Calculations on Pm-3m ScPd3(110) on P-4m2 InGaP2(100) [zincblende (110)] with r2SCAN+rVV10 (remark: this method failed a lab check: work of separation) yield a work of separation W_sep of 2.89 J/m2.
With GGA-PBEsol, we obtain for BaTiP2S8 in P-3, no. 147 (+4.5% biaxial strain in the (0001) plane, other dimensions held) a lowest zone-center optical phonon frequency (negative if imaginary) of 37.17 1/cm.
With HSE06+SOC, we obtain for LaYCu2O2Te2 in P4mm a σ_a/τ (undoped, 900 K) of 0.00010 ×10¹⁸ per Ω m s and a σ_c/τ (undoped, 900 K) of 6.5e-05 ×10¹⁸ per Ω m s.
Calculations on Rh2Te2IBr in Cm, no. 8 with r2SCAN+rVV10 yield a phonon free energy at 50 K of 25 meV/atom, a phonon free energy at 100 K of 20 meV/atom, a phonon free energy at 200 K of -3 meV/atom, a phonon free energy at 298 K of -38 meV/atom, a phonon free energy at 600 K of -187 meV/atom and a phonon free energy at 1000 K of -445 meV/atom.